Simulation summary

- Li2Ce2As2O (space group I4/mmm): r²SCAN total spin moment per formula unit 1.94 μB
- monoclinic Cu₃Mg₂SbO₆ (space group C2/m): r²SCAN net magnetic moment 0.00 μB/formula unit
- cubic Na₃SeF (space group Pm3̄m): HSE06+D3 total spin moment 0.00 μB/formula unit
- PaPS (space group P21/c): r²SCAN+rVV10 net magnetisation per formula unit 0.00 μB
- PbB2O3F2 (space group Pmn21): r²SCAN+rVV10 magnetic moment per formula unit 0.00 μB
- tetragonal BaLa₂MnSe₅ (space group I4/mcm): r²SCAN+rVV10 total magnetic moment 0.00 μB/formula unit
- orthorhombic Rb₂Na₃VO₄ (space group Ibam): r²SCAN (remark: another spin order may be lower) magnetic moment 1.98 μB per formula unit
- BiIn3Te4 (space group I4/mmm): r²SCAN+rVV10 magnetic moment per formula unit 0.00 μB
- cubic NpS (space group Fm3̄m): LDA+SOC (remark: another spin order may be lower) net magnetic moment 2.67 μB per formula unit
- rhombohedral Lu₂ScIr₂ (space group R3̄): r²SCAN net magnetic moment 0.00 μB/formula unit
- cubic Y₃O₃N (space group Pm3̄m): r²SCAN total spin moment 0.00 μB per formula unit
- trigonal NaSrAu₂Sb₂ (space group P3̄m1): r²SCAN M_tot 0.00 μB per formula unit